DFT results

| compound | symmetry | method | result |
|---|---|---|---|
| Cu7Fe10TcO24 | C2/m, No. 12 | r²SCAN | cell volume (Z = 2) 887.0 Å³; volume per atom 10.56 Å³ |
| In4AsSb2P | Pm, No. 6 | r²SCAN | cell volume 248.6 Å³; number of formula units Z 1 |
| CaYbTe2 | Pnma, No. 62 | GGA-PBE | cell volume (Z = 4) 517.3 Å³ |
| Ge2Sn | I-4m2, No. 119 | GFN1-xTB (tight binding) | cell volume (Z = 4) 321.6 Å³ |
| Pd4S | P-42_1c, No. 114 | r²SCAN | cell volume (Z = 2) 149.4 Å³ |
| PtPdSi2 | Pmn2_1, No. 31 | SevenNet-0 (machine-learned potential) | cell volume (8 atoms) 121.9 Å³; volume per atom 15.24 Å³ |
| fcc Au | - | r2SCAN+D4 | cell volume 69.45 Å³; number of atoms in the cell 4 |
| ScNi2Pt2Zn | Imm2, No. 44 | r²SCAN | cell volume (12 atoms) 175.4 Å³; volume per atom 14.62 Å³ |
| BiGaO2 | P63/mmc | r2SCAN+rVV10 | cell volume (Z = 4) 223.0 Å³ |
| K2TlAs | Amm2, No. 38 | CAM-B3LYP | cell volume (Z = 2) 290.3 Å³; volume per atom 36.29 Å³ |
| TiNb5Sb2 | P-4m2, No. 115 | GGA-PBEsol | cell volume (Z = 1) 142.5 Å³ |
| CuIn4 | Pm-3m, No. 221 | PET-OMat-S (machine-learned potential) | cell volume (5 atoms) 135.8 Å³; volume per atom 27.16 Å³ |
| Fe5Co4Ga | P4/mmm | r²SCAN | cell volume (10 atoms) 117.3 Å³ |
| ZnBe2N2 | Amm2, No. 38 | HSE | cell volume 91.80 Å³; number of formula units Z 2 |
| La2Au4Zn3Cd | C222, No. 21 | MACE-MPA-0 (machine-learned potential) | cell volume 437.1 Å³; number of formula units Z 2 |
| Sc2InSe4 | Cmcm, No. 63 | r²SCAN | cell volume 665.8 Å³; number of atoms in the cell 28 |
| C11H15NO5 | P-1, No. 2 | r2SCAN+rVV10 | cell volume (Z = 2) 551.0 Å³; volume per atom 8.610 Å³ |
| Co3Al8 | C2/m, No. 12 | SevenNet-0 (machine-learned potential) | cell volume 294.2 Å³; number of formula units Z 2; volume per atom 13.37 Å³ |
| Na4ZnAs2 | R-3m | PET-OMat-S (machine-learned potential) | cell volume (hexagonal axes, Z = 3) 575.9 Å³; volume per atom 27.42 Å³ |
| MgZr3N4 | I4/mmm | HSE | cell volume 184.3 Å³; number of formula units Z 2 |
| CsKH6HfO6 | R3, No. 146 | SevenNet-0 (machine-learned potential) | cell volume (hexagonal axes, 45 atoms) 549.7 Å³; volume per atom 12.22 Å³ |
| Cs2SrF4 | I4/mmm, No. 139 | r²SCAN | cell volume 334.9 Å³; number of formula units Z 2 |
| CaSmCrO4 | Cmc2_1, No. 36 | r2SCAN+U | cell volume 344.1 Å³; number of formula units Z 4 |
| Fe2InS2 | I4/mmm | MS-PBEl | cell volume (10 atoms) 172.3 Å³ |